DFT results

Q: What does r²SCAN+rVV10 give for the thallium lutetium copper sulfide TlLu2CuS4 in P2/m, monoclinic?
A: The unit cell volume is 349.6 Å³, the number of formula units Z is 2 and the volume per atom is 21.85 Å³.

Task: estimate the DFT-r2SCAN result for NiAs-type NiTe in P63/mmc.
Answer: unit cell volume 73.01 Å³ and number of atoms in the cell 4

Task: estimate the r²SCAN+rVV10 result for C32H28N10O4S2 in P-1, triclinic.
Answer: unit cell volume 747.8 Å³ and number of atoms in the cell 76

Q: What does DFT-r2SCAN give for tetragonal SrMoO4?
A: The unit cell volume is 350.6 Å³ and the number of formula units Z is 4.

Task: estimate the DFT-r2SCAN result for Cd4Zn3S6Se in R3m, rhombohedral.
Answer: unit cell volume (hexagonal axes, Z = 3) 976.4 Å³

Task: estimate the DFT-PBEsol result for Zr3TaSi4 in Pm.
Answer: unit cell volume 133.0 Å³ and number of atoms in the cell 8

Task: estimate the DFT (LDA) result for the zinc chloride ZnCl2 in R-3m, rhombohedral.
Answer: unit cell volume (hexagonal axes, 9 atoms) 178.3 Å³ and volume per atom 19.81 Å³

Task: estimate the DFT-PBEsol result for SnPAsO6 in P312, trigonal.
Answer: unit cell volume 105.0 Å³, number of formula units Z 1 and volume per atom 11.67 Å³

Task: estimate the PET-OMAD-S (machine-learned potential) result for the tantalum niobium vanadium nitride TaNb2V3N6 in Amm2, orthorhombic.
Answer: unit cell volume (Z = 2) 226.5 Å³ and volume per atom 9.437 Å³

Task: estimate the r²SCAN+rVV10 result for Co2Au2Se5 in P2/m.
Answer: unit cell volume 358.4 Å³ and number of formula units Z 2

Q: What does DFT-PBEsol give for beta-GeTe?
A: The unit cell volume (Z = 4) is 205.9 Å³ and the volume per atom is 25.73 Å³.

Task: estimate the DFT-r2SCAN result for NaBa4B3P6 in Im-3m, cubic.
Answer: unit cell volume (28 atoms) 809.5 Å³ and volume per atom 28.91 Å³

Q: What does PET-MAD-S 1.6 (machine-learned potential) give for Cd6S3Se2Te in P4/mmm?
A: The unit cell volume is 270.5 Å³ and the number of formula units Z is 1.

Task: estimate the DFT-PBEsol result for Zn6S5Se in C222, orthorhombic.
Answer: unit cell volume 472.9 Å³ and number of formula units Z 2

Q: What does DFT-HSE06 give for the calcium magnesium manganese oxide CaMg5MnO8 in Immm, orthorhombic?
A: The unit cell volume is 312.9 Å³ and the number of formula units Z is 2.

Q: What does HSE12 give for Y4As3N in Pm-3m, cubic?
A: The unit cell volume is 178.0 Å³, the number of formula units Z is 1 and the volume per atom is 22.25 Å³.

Task: estimate the DFT-r2SCAN result for RbKSiO3 in P21, monoclinic.
Answer: unit cell volume (Z = 2) 200.0 Å³

Task: estimate the DFT-r2SCAN result for SiGe in C2/c, monoclinic.
Answer: unit cell volume 341.3 Å³, number of formula units Z 8 and volume per atom 21.33 Å³

Task: estimate the DFT-PBEsol result for the cobalt platinum ruthenium silicide CoPt2RuSi4 in Pm, monoclinic.
Answer: unit cell volume 109.1 Å³ and number of atoms in the cell 8

Task: estimate the DFT (LDA) result for ordered Au5Sn0.5Ge0.5 in P-1, triclinic.
Answer: unit cell volume (12 atoms) 205.3 Å³

Q: What does DFT-PBEsol give for LiAgSc2Se3Te in P1?
A: The unit cell volume is 220.4 Å³, the number of formula units Z is 1 and the volume per atom is 27.55 Å³.

Q: What does DFT-PBEsol give for ZnSO4 in F-43m?
A: The unit cell volume (Z = 4) is 474.5 Å³ and the volume per atom is 19.77 Å³.

Task: estimate the r²SCAN+U+rVV10 result for Cu(BF4)F in P21/c, monoclinic.
Answer: unit cell volume (28 atoms) 330.1 Å³

Q: What does MACE-MPA-0 (machine-learned potential) give for the magnesium aluminum telluride MgAl2Te4 in Ama2, orthorhombic?
A: The unit cell volume is 945.8 Å³, the number of formula units Z is 4 and the volume per atom is 33.78 Å³.